Simulation summary

When TaW<sub>2</sub>Ti (C2/m) is calculated with LDA, the DOS within ~0.2 eV of E<sub>F</sub> is 1.155 states/eV per atom and the Fermi velocity averaged over the Fermi surface is 4.411 10⁵ m/s.

When Nb<sub>10</sub>PbSi (C2/m) is calculated with SevenNet-0 (machine-learned potential) (remark: without LO-TO splitting), the highest optical phonon frequency at Γ is 247 cm-1.

We ran r2SCAN on Pt8Au (Immm) and found that its mean Bader charge on platinum atoms is -0.01 e and its mean Bader charge on gold atoms is 0.05 e.

When Ba<sub>3</sub>Pd<sub>4</sub>Au<sub>4</sub> (I-43m) is calculated with r2SCAN, the colour parameter L* is 78, the a* is 2, the b* value is 3 and the C* (CIELAB color) is 3.

When MnFeV<sub>4</sub>O<sub>12</sub> (C2) is calculated with r2SCAN+U, the m*<sub>h</sub>,a is 19 m₀, the hole eff. mass (b direction) is 23 m₀ and the hole effective mass perpendicular to the ab plane is 37 m₀.

We ran r2SCAN+rVV10 on PuSn2I6 (C2/m) and found that its spin polarisation of the current is -40 %.

When Ca<sub>2</sub>MgPd<sub>2</sub> (Immm) (+1.6% biaxial strain in the (001) plane) is calculated with PBEsol, the volume per atom is 22.4 Å^3/atom.

When Bi<sub>6</sub>MgNb<sub>3</sub>O<sub>18</sub> (P1) is calculated with r2SCAN, the theoretical minimum direct energy gap is 0.39 eV and the theoretical energy gap including spin-orbit interaction is 0.36 eV.

We ran r2SCAN + SOC on MgV<sub>2</sub>O<sub>6</sub> (C2/m) and found that its r²SCAN bandgap including SOC is 2.97 eV.

When C16H10CrO6S (P21/m) is calculated with r2SCAN+rVV10, the V<sub>zz</sub>(Cr) is 1.28 ×10²¹ V/m², the Cr quadrupolar asymmetry parameter η<sub>Q</sub> is 0.94, the magnitude of C<sub>Q</sub>(Cr) is 4.66 MHz, the frequency of the uppermost Cr NQR line is 2.65 MHz, the V<sub>zz</sub>(S) is 17.6 ×10²¹ V/m² and the S quadrupolar asymmetry parameter η<sub>Q</sub> is 0.80.

We ran r2SCAN+rVV10 on amorphous Ga<sub>21</sub>Se<sub>79</sub> (at.%) (remark: a learned potential made the glass) and found that its constant-volume specific heat (harmonic approximation, 500 K) is 0.318 J g⁻¹ K⁻¹ and its constant-volume specific heat (harmonic approximation, 600 K) is 0.320 J g⁻¹ K⁻¹.

When BaSrH<sub>2</sub>F<sub>6</sub> (C2/c) is calculated with r2SCAN, the hole effective mass at 4° from the normal to the ab plane is 7.2 m₀, the hole eff. mass (b direction) is 15 m₀ and the hole mass 4° off the a-axis is 22 m₀.

We ran r2SCAN on kyawthuite (BiSbO<sub>4</sub>) and found that its Bi rms displacement from equilibrium along a, ⟨u_a²⟩^(1/2), at 298 K is 0.079 Å, its Bi rms displacement from equilibrium along b, ⟨u_b²⟩^(1/2), at 298 K is 0.079 Å, its rms thermal displacement of Bi atoms parallel to c at 298 K is 0.077 Å, its Sb rms displacement from equilibrium along a, ⟨u_a²⟩^(1/2), at 298 K is 0.059 Å, its Sb rms displacement from equilibrium along b, ⟨u_b²⟩^(1/2), at 298 K is 0.062 Å and its rms thermal displacement of Sb atoms parallel to c at 298 K is 0.051 Å.

We ran HSE06+D3(BJ) on C4H8N3O4As (P1) (at 1 GPa) and found that its theoretical smallest valence-to-conduction band gap at the same k-point is 4.576 eV.

When S substituting for O (S<sub>O</sub>) in Au<sub>2</sub>(Se<sub>2</sub>O<sub>5</sub>)(SeO<sub>3</sub>)<sub>2</sub> (C2/c) (site 8f at 0.1 0.01 0.5, in equilibrium with the phases into which the crystal would decompose) is calculated with r2SCAN with HSE06 band edges, the energy of defect formation with the Fermi level at the gap centre is 4.98 eV.

We ran r2SCAN on Rb<sub>3</sub>Nb<sub>8</sub>O<sub>12</sub> (I4mm) and found that its shear modulus of elasticity is 59 GPa and its modulus of elasticity is 149 GPa.

When 2L-GaSiTe is calculated with r2SCAN+rVV10 (remark: this method failed a lab check: work of separation), the separation energy per unit area is 0.26 J m⁻².

When La<sub>2</sub>Ir<sub>4</sub>Sn<sub>3</sub>Ge (P-4m2) is calculated with r2SCAN, the lattice parameter a is 4.456 Å and the lattice constant c is 10.69 Å.

We ran r2SCAN on SrCaPt<sub>3</sub>Zn (R3m) (-1.5% uniaxial strain along [1-100]) and found that its minimum optical phonon frequency ω<sub>min</sub> at the Γ point (imaginary modes negative) is 73.99 cm-1.

When ZnAl<sub>2</sub> (P-3m1) is calculated with r2SCAN, the V<sub>zz</sub>(Zn) is -1.73 ×10²¹ V/m², the Zn quadrupolar asymmetry parameter η<sub>Q</sub> is 0.00, the magnitude of C<sub>Q</sub>(Zn) is 5.12 MHz, the frequency of the uppermost Zn NQR line is 1.54 MHz, the V<sub>zz</sub>(Al) is 0.29 ×10²¹ V/m² and the Al quadrupolar asymmetry parameter η<sub>Q</sub> is 0.00.

We ran PBEsol+DMFT on Hf3Mn2Pd (P4/mmm) and found that its largest persistent d-electron local moment in the paramagnet is 0.276 μB, its maximum instantaneous local moment of a d shell is 1.801 μB and its ratio of the quasiparticle effective mass to the band mass is 1.273.

We ran v2-sregTM on Zr<sub>2</sub>Fe<sub>2</sub>Al (Immm) (+1.5% uniaxial strain along [100]) and found that its DOS within ~0.2 eV of E<sub>F</sub> is 0.698 states/eV per atom.

We ran r2SCAN+U on KNaNpCl<sub>6</sub> (P-31c) and found that its 3p orbital population per K atom (occupied states) is 6.0, its occupied K 3p band centre relative to the VBM is -11.46 eV, its 6d orbital population per Np atom (occupied states) is 2.1, its 5f orbital population per Np atom (occupied states) is 3.8, its occupied Np 5f band centre relative to the VBM is -0.73 eV and its 3p orbital population per Cl atom (occupied states) is 5.4.

We ran r2SCAN on Mg<sub>2</sub>SbSe (R-3m) and found that its interband part of Im ε(ω) at a photon energy of 3 eV is 2.5 and its interband part of Im ε(ω) at a photon energy of 5 eV is 12.

When CaScIrO6 (P-31c) is calculated with r2SCAN, the bulk modulus is 102 GPa.

When Sr<sub>2</sub>Ca<sub>2</sub>Sb<sub>2</sub>S (I4/mmm) (+6.75% shear strain between [001] and [110]) is calculated with PBEsol, the m<sub>h</sub>* (harmonic average over directions) is 0.296 m₀, the E<sub>strained</sub> − E<sub>unstrained</sub> is 8.539 meV atom⁻¹ and the stress in shear is 1.268 GPa.

We ran r2SCAN on Pr<sub>2</sub>ThS<sub>5</sub> (Pnma) (at 300 K) and found that its cubic-to-harmonic force ratio in percent at classical thermal displacements is 16, its 4ph percentage of the scattering rate of heat-carrying modes is 4 and its coherence contribution to lattice thermal conductivity in percent is 10.

We ran r2SCAN+rVV10 with HSE06 band edges on F substituting for Te (F<sub>Te</sub>) in Al<sub>2</sub>SiTe (I-42d) (in the growth that favours it most) (remark: further charges may be stable) and found that its defect formation energy ΔH<sub>D</sub>,q (q = +1, E<sub>F</sub> = E<sub>V</sub>) is 2.03 eV, its defect formation energy ΔH<sub>D</sub>,q (q = 0, E<sub>F</sub> = E<sub>V</sub>) is 3.11 eV and its defect formation energy ΔH<sub>D</sub>,q (q = -1, E<sub>F</sub> = E<sub>V</sub>) is 4.05 eV.

When ScMoFe<sub>4</sub> (F-43m) is calculated with r2SCAN, the real permittivity ε′ at 633 nm is -6.5 and the ε<sub>2</sub> at 633 nm is 36.

When tetragonal PbTiO<sub>3</sub> (100)/GaAs (110) is calculated with r2SCAN+rVV10, the work of separation per unit area is 0.655 J m⁻², the shortest distance across the interface is 1.95 Å and the interface dipole potential is -0.270 eV.

We ran r2SCAN on Sc<sub>2</sub>Rh<sub>5</sub>Sb (Pbam) and found that its Drude plasma energy ħΩ_p is 2.95 eV, its √⟨v_F²⟩ is 3.13 ×10⁵ m/s, its ρ<sub>0λ</sub> product is 19.2 ×10⁻¹⁶ Ω m², its lowest free-carrier plasma energy is 2.50 eV, its ω<sub>p</sub>,max is 3.38 eV and its resistivity–mean free path product along the best axis is 15.5 ×10⁻¹⁶ Ω m².

When RbCdMoF<sub>6</sub> (Imma) is calculated with r2SCAN+U, the electron effective mass along [100] is 0.57 m₀, the m<sub>e</sub>*[001] is 0.61 m₀ and the m<sub>e</sub>*[010] is 0.71 m₀.